Task: estimate the hybrid DFT (HSE06) result for Cr2ZrTi2CN4 in Imm2 (remark: another spin order may be lower).
Answer: net moment 4.97 μB/formula unit

Q: What does r²SCAN+rVV10 give for InSbSe3 in C2/m, #12?
A: The net moment is 0.00 μB/formula unit.

Task: estimate the DFT (r2SCAN) result for AlSbOF4 in Cc.
Answer: net moment 0.00 μB/formula unit

Task: estimate the DFT (PBEsol) result for WFePt6 intermetallic in P4/mmm, #123.
Answer: net moment 0.00 μB/formula unit

Q: What does DFT (r2SCAN) give for the terbium manganese silicide TbMn2Si2 in I4/mmm, #139 (remark: 4f moments left out)?
A: The net moment is 0.00 μB/formula unit.

Task: estimate the DFT (r2SCAN) result for Sc4SbTe4 in C2/m, #12.
Answer: net moment 0.00 μB/formula unit

Q: What does r²SCAN+rVV10 give for Sr4CrSe5 in P21/m?
A: The net moment is 0.00 μB/formula unit.

Task: estimate the r²SCAN+rVV10 result for the lead cadmium selenide PbCdSe2 in P6_3mc, #186.
Answer: net moment 0.00 μB/formula unit

Q: What does DFT (r2SCAN) give for the gadolinium gallium oxide Gd3GaO in Pnma, #62?
A: The net moment is 23.0 μB/formula unit.

Task: estimate the rSCAN result for LiFeBr4 in Cmmm.
Answer: net moment 0.00 μB/formula unit

Q: What does DFT (r2SCAN) give for V2NiGa intermetallic in F-43m, #216 (remark: the magnetic order is undecided)?
A: The net moment is 0.00 μB/formula unit.

Q: What does r²SCAN+U give for the barium titanium oxide BaTi6O11 in Cmc2_1, #36?
A: The net moment is 0.00 μB/formula unit.